DFT results

| Formula | Symmetry | Case | Functional | Remark | Result |
|---|---|---|---|---|---|
| BeZn3Te4 | P-43m | Cr atom occupying a Zn lattice site (CrZn) | r2SCAN+rVV10 with HSE06 band edges | - | emission linewidth at 300 K for electron capture by the 0 charge state 0.21 eV |
| β-Ga2O3 | C2/m | Na atom occupying a Ga lattice site (NaGa), 4i site at (0.34, 0, 0.19) | r2SCAN with HSE06 band edges | further charges may be stable | emission linewidth at 300 K for electron capture by the -1 charge state 0.65 eV |